Task: estimate the r2SCAN meta-GGA result for IrScZn$_{2}$ (Fm$\bar{3}$m, No. 225).
Answer: net magnetic moment 0.00 μB/formula unit

Q: What does r2SCAN+rVV10 give for Pb2FeNbO6 (P4/mmm) (remark: another spin order may be lower)?
A: The net magnetic moment is 4.82 μB/formula unit.

Q: What does vdW-DF-cx give for Cu3Au-type Ni$_{3}$Pt?
A: The net magnetic moment is 2.31 μB per formula unit.

Task: estimate the rev-vdW-DF2 result for FeNi2 (I4/mmm).
Answer: total spin moment 3.71 μB/formula unit

Task: estimate the r2SCAN+rVV10 result for LiInHfS4 (P4122).
Answer: net moment 0.00 μB/formula unit

Q: What does SCAN give for MoRu (Pm$\bar{3}$m, No. 221) (remark: another spin order may be lower)?
A: The magnetic moment is 1.00 μB per formula unit.

Q: What does r2SCAN meta-GGA give for Al$_{2}$Fe$_{9}$Ga (P$\bar{3}$m1, No. 164) (remark: another spin order may be lower)?
A: The magnetic moment per formula unit is 21.66 μB.

Q: What does HISS give for CoNi$_{8}$ (I4/mmm, No. 139)?
A: The net moment m per formula unit is 8.41 μ_B.

Task: estimate the r2SCAN+rVV10 result for KLiTe$_{2}$ (Pnma, No. 62).
Answer: magnetic moment per formula unit 0.00 μB

Task: estimate the r2SCAN meta-GGA result for MoTcZr$_{2}$ (Fm$\bar{3}$m, No. 225).
Answer: magnetic moment 0.00 μB/formula unit

Task: estimate the HSE06 hybrid DFT result for monticellite (CaMgO$_{4}$Si).
Answer: total spin moment 0.00 μB/formula unit

Task: estimate the r2SCAN meta-GGA result for Ag$_{6}$Ge$_{3}$P$_{12}$Sn$_{7}$ (R3, No. 146).
Answer: net magnetic moment 0.00 μB/formula unit